According to SevenNet-0 (machine-learned potential), MnFe2Pt2Ni in P4/mmm (remark: not the ground state) has a volume of the conventional unit cell (6 atoms) of 74.27 Å³. At the SevenNet-0 (machine-learned potential) level, GeSb2Se4 in I-4m2 shows a volume of the conventional unit cell of 378.9 Å³ and a number of formula units Z of 2.